First-principles data

| formula | space group | functional | remark | result |
|---|---|---|---|---|
| Rb3DyBi2Te6 | C2/m, #12 | r²SCAN+rVV10 shifted to the HSE06 gap | 4f levels left out | theoretical absorption edge offset above E_g 0.20 eV; direct absorption edge (α = 10 μm⁻¹) 2.51 eV; optical absorption coefficient for vertical transitions at a wavelength of 589 nm 0.00 per μm; ideal solar cell efficiency for a 0.5 μm thick absorber with direct absorption only 12.4 % |
| MgTiO3(01-12) [R-3] covered by In(110) [I4/mmm], fit 3 | - | r²SCAN+rVV10 | - | shortest nearest-neighbour distance across the interface 2.23 angstrom; dipole potential step across the interface 0.553 eV |